Simulation summary

CrB-type YSi (Cmcm), Si migration by the interstitial mechanism, path: the easiest; r2SCAN on a learned potential's paths; migration energy barrier: 0.77 eV
Zr8O3N2 (R-3m); r2SCAN; bulk modulus: 189 GPa